{"compound": "amorphous B₀.₅₉N₀.₄₁ (3.317 g/cc)", "method": "r2SCAN with HSE06's shift", "remark": "a learned potential made the glass; this method failed a lab check: refractive index", "RI at 633 nm": 2.692}
{"compound": "amorphous Si-C-N (31 at.% C and 12 at.% N, balance Si, 2.736 g/cc)", "method": "r2SCAN with HSE06's shift", "remark": "a learned potential made the glass; this method failed a lab check: refractive index", "RI at 633 nm": 3.201}